Computed values

Crystal, Space group, Functional, Heat of formation [eV atom⁻¹]
KNa2BiF6 (potassium sodium bismuth fluoride), Pc, r2SCAN+rVV10, -2.9